rev-vdW-DF2 run on beta-Bi2Mo2O9 finished: unit-cell volume (Z = 8) = 1550 Å³
r2SCAN meta-GGA run on tetragonal Sr3AlIn2 (P4/mmm, no. 123) finished: unit-cell volume (6 atoms) = 195.2 Å³
r2SCAN meta-GGA run on orthorhombic V2Co3B2 (Cmmm, no. 65) finished: unit-cell volume = 136.9 Å³, number of formula units Z = 2, volume per atom = 9.780 Å³
HSE06 hybrid DFT run on triclinic Cs24Cr7WO28 (P1, no. 1) finished: unit-cell volume = 1438 Å³, number of atoms in the cell = 60, volume per atom = 23.97 Å³
r2SCAN+rVV10 run on TiSnCl6 (R3) finished: unit-cell volume (hexagonal axes) = 599.5 Å³, number of formula units Z = 3, volume per atom = 24.98 Å³
r2SCAN+rVV10 run on trigonal Cs3YSb2O6 (P-3m1, no. 164) finished: unit-cell volume (12 atoms) = 260.5 Å³
r2SCAN meta-GGA run on hexagonal ScTaN2 (P63/mmc, no. 194) finished: unit-cell volume (Z = 2) = 85.76 Å³
optB88-vdW run on tetragonal VIr finished: unit-cell volume (Z = 1) = 27.84 Å³, volume per atom = 13.92 Å³
r2SCAN meta-GGA run on hexagonal NaZn3Al (P6/mmm, no. 191) finished: unit-cell volume = 174.8 Å³, number of formula units Z = 2
r2SCAN meta-GGA run on monoclinic BaMg2Cu2 (C2/m, no. 12) finished: unit-cell volume = 246.7 Å³, number of atoms in the cell = 10
DFT (PBEsol) run on monoclinic CuNiGe3O8 (Cm, no. 8) finished: unit-cell volume = 267.0 Å³, number of atoms in the cell = 26, volume per atom = 10.27 Å³
PET-MAD-S 1.6 (machine-learned potential) run on Na6NAs (P-6m2) finished: unit-cell volume (8 atoms) = 164.0 Å³
r2SCAN meta-GGA run on triclinic KNiRuF6 (P1, no. 1) finished: unit-cell volume = 278.5 Å³, number of atoms in the cell = 18
DFT-LDA run on trigonal NbVBr6 (P-31m, no. 162) finished: unit-cell volume (8 atoms) = 204.8 Å³
DFT (PBEsol) run on MgPd2As (Pnma) finished: unit-cell volume (Z = 4) = 261.5 Å³
r2SCAN meta-GGA run on monoclinic Al8UW11O48 (P2, no. 3) finished: unit-cell volume (68 atoms) = 1049 Å³